Simulation summary

With OFR2, we obtain for FeBr$_2$ (iron(II) bromide) in P-3m1, #164 a calculated least direct gap of 0.19 eV.

With r2SCAN+rVV10 and r2SCAN, we obtain for ZnIn$_2$Se$_3$S in P1, #1 (remark: signs depend on the cell's orientation) a piezoelectric strain coefficient (d31) of 2.3 pC/N, a piezoelectric strain coefficient (d32) of -1.7 pC/N, a piezoelectric strain coefficient (d33) of -0.5 pC/N, a piezoelectric strain coefficient (d34) of 0.7 pC/N, a piezoelectric strain coefficient (d35) of 0.3 pC/N and a piezoelectric strain coefficient (d36) of 8.2 pC/N.

With r2SCAN+rVV10, we obtain for a (010) slab of Ba$_5$P$_9$ in Fdd2, #43 (Ba-terminated, with 2 P beneath) a surface energy of 0.65 J/m².

With DFT (r2SCAN), we obtain for Sr$_2$NiSi$_2$ in C2/m, #12 a bulk modulus of 43 GPa.

With hybrid DFT (HSE06), we obtain for p-type conduction in RbHoSe$_2$ in R-3m, #166 a Seebeck coefficient at 300 K (doping 1e+18 per cm³) of 536 μV/K, a Seebeck coefficient at 300 K (doping 1e+19 per cm³) of 340 μV/K, a Seebeck coefficient at 300 K (doping 1e+20 per cm³) of 160 μV/K and a Seebeck coefficient at 300 K (doping 1e+21 per cm³) of 33 μV/K.

With DFT (r2SCAN), we obtain for ordered Ta$_{0.5}$Nb$_{0.5}$C in P6$_3$/mmc, #194 a density of 11.07 g/cm³, an energy above competing phases of 13 meV/atom, a cohesive energy of 8.08 eV/atom and a states at Fermi level of 0.22 per eV per atom.

Calculations on TiW$_5$ in Cmmm, #65 with DFT (r2SCAN) yield a bulk modulus of 279 GPa.

With WC, we obtain for Cd$_4$MgS$_4$Te in Imm2, #44 a volume of 26.2 Å³ per atom.

Calculations on LaMg$_3$Bi$_3$ in R-3, #148 with hybrid DFT (HSE06) yield an electronic permittivity of 12.8, a refractive index of 3.58, a birefringence of 0.217, a reflectance below the gap of 0.318 and an electronic polarisability of 42.9 Å³ per formula unit.

Calculations on AgAlS$_2$ (silver aluminium sulfide) in P3m1, #156 (-0.8% biaxial strain in the (11-20) plane) with SOGGA yield an energy relative to the unstrained cell of 1.360 meV/atom and a mean in-plane stress, positive in tension of -1.488 GPa.

Calculations on a (001) slab of BaTi$_2$O$_5$ (barium dititanate) in Pnma, #62 (O-terminated, with Ba beneath) with DFT (r2SCAN) yield a filled surface states above valence top of 0.43 eV and a tensile surface stress averaged over directions of 2.5 N/m.

With DFT (r2SCAN), we obtain for Eu$_3$Mg$_5$Ge$_5$ in Pnma, #62 a magnetic moment of 1.62 μB per atom.

With r2SCANh, we obtain for rock-salt tantalum carbide in Fm-3m, #225 an elastic constant C33 of 786 GPa, an elastic constant C44 of 197 GPa and an elastic constant C66 of 197 GPa. In experiments on it, the C44 is 153 GPa (B1, single crystal, ultrasonics).

With DFT (r2SCAN), we obtain for TiTaW$_4$ in Cmmm, #65 a quadrupole coupling size (Ta) of 139 MHz and a highest NQR line (Ta) of 27.4 MHz.

With DFT (r2SCAN), we obtain for Sr$_2$As$_6$O$_{11}$ in P1, #1 an electronic permittivity of 3.67, an ionic permittivity of 7.41, a refractive index of 1.92, a birefringence of 0.176, a reflectance below the gap of 0.099 and an electronic polarisability of 33.8 Å³ per formula unit.

Calculations on RbAg$_3$ZrSe$_4$ in P-43m, #215 with r2SCAN+rVV10 yield a mean Bader charge (Rb) of 0.82 e, a mean Bader charge (Ag) of 0.27 e, a mean Bader charge (Zr) of 1.88 e and a mean Bader charge (Se) of -0.88 e.